DFT results

[r2SCAN] HgBa2Sb2 in Ibam, No. 72: modulus of rigidity (G) = 16 GPa, Young's modulus of elasticity = 41 GPa
[r2SCAN] TaCuLi2Te4 in P-42m, No. 111: modulus of rigidity (G) = 7 GPa, Young's modulus of elasticity = 17 GPa
[r2SCAN+rVV10] NiPtS2Br2 in P-3m1: modulus of rigidity (G) = 23 GPa, Young's modulus of elasticity = 58 GPa
[r2SCAN] InY2La5 in Fmm2, No. 42: modulus of rigidity (G) = 18.4 GPa, Young's modulus of elasticity = 46.7 GPa, Poisson's ratio = 0.27, ρ = 6.08 g cm⁻³, K = 34.3 GPa, AU = 0.01